| compound | symmetry | system | method | result |
|---|---|---|---|---|
| Ga6AlSn | P4/mmm | - | r2SCAN | colour CIELAB (L*) 96; colour CIELAB (a*) 0.00; colour CIELAB (b*) 0.00; colour CIELAB (C*) 0.00 |
| YCuOSe | P4/nmm | - | SevenNet-0 (machine-learned potential) | lowest optical phonon at the zone centre (negative if imaginary) 43.72 cm⁻¹ |
| tetragonal Sc₂NbSi₂ | P4/mbm | - | r2SCAN | formation energy -0.72 eV per atom |
| Sc4NiPt2Co | R-3m | - | PET-OMat-S (machine-learned potential) | volume 16.9 Å³ per atom |
| La₃Pd₃Ge | - | (010) surface slab, roughly 9 angstroms thick, using the ordered phase's crystallographic axes, outermost lanthanum atoms replaced by yttrium | HSE06 | work function 3.41 eV |
| tetragonal Ca₅Ag₂Cd | I4/mcm | - | r2SCAN | shear modulus 14.2 GPa; Young's modulus 36.8 GPa; Poisson ratio 0.30; density 3.61 g/cm³; hydrostatic bulk modulus 30.3 GPa; universal anisotropy index 0.40 |
| orthorhombic BaNi₂In₈O₁₅ | Cmc2₁ | - | r2SCAN+U | formation energy -1.90 eV per atom |
| cubic Au₄Al | P2₁3 | - | r2SCAN | states at Fermi level with spin-orbit coupling 0.28 per eV per atom |